Simulation summary

formula, symmetry, theory, ε2^inter(3 eV), ε2^inter(5 eV)
BaIrPd2In4, No. 166, r2SCAN, 9.7, 7.0
La2Pt2Al, No. 15, r2SCAN, 9.2, 8.8